Computed values

compound, space group, case, method, result
GdYO2, R-3m, 155Gd Mössbauer spectrum, r²SCAN, Gd IS (vs. SmPd₃ source) 0.02 mm/s; Gd quadrupole coupling constant -23.10 mm/s; gadolinium electric field gradient (V_zz) -52.5 ×10²¹ V/m²; η_Q(Gd) 0.01
monoclinic Al₂GaTe₃, "C2/m, #12", temp. 300 K, r2SCAN+rVV10, phonon frequency below which 50% of the heat is carried for a grain size of 100 nm 47 cm-1; phonon frequency below which 90% of the heat is carried for a grain size of 100 nm 90 cm-1
orthorhombic Ba₂Sn₃Zn₅, "Ibam, #72", -, r²SCAN, barium 5d density of states at the Fermi energy per eV per barium atom 0.37; zinc 3d density of states at the Fermi energy per eV per zinc atom 0.008; tin 5s density of states at the Fermi energy per eV per tin atom 0.036; tin 5p density of states at the Fermi energy per eV per tin atom 0.40
monoclinic Au₄Pd₃Pt₂, "C2/m, #12", -, r²SCAN, worst-axis resistivity scaling figure of merit ρ_0 × λ 12.9 ×10⁻¹⁶ Ω m²
tetragonal Cu₂MoSe₄, "P4̄2m, #111", temp. 600 K, r2SCAN+rVV10, "phonon thermal conductivity 2.3 W/m-K; lattice contribution to thermal conductivity in the isotopically pure limit 2.3 W/m-K; lattice thermal conductivity including grain-boundary scattering (100 nm grains) 1.7 W/m-K; thermal diffusivity α (lattice only) 1.3 mm²/s; volumetric heat capacity at constant volume 1.72 MJ/(m³ K); anharmonic linewidth/frequency (heat-capacity-weighted, %) 3.4"
hexagonal Rb₆S₄Zn, "P6₃mc, #186", -, r2SCAN+rVV10, number of electrons in occupied 4p states per Rb atom 6.0; mean energy of the filled rubidium 4p states measured from the valence band edge -10.62 eV; number of electrons in occupied 3d states per Zn atom 10; mean energy of the filled zinc 3d states measured from the valence band edge -5.28 eV; number of electrons in occupied 3p states per S atom 5.4; mean energy of the filled sulfur 3p states measured from the valence band edge -0.67 eV
tetragonal In₅Ni₂Ti, "I4/mmm, #139", -, r²SCAN, Fermi-level density of states 0.35 per eV per atom
tetragonal Ba₂CaF₈Pb, "I4/mmm, #139", -, r²SCAN, electron effective mass 1.00 m_e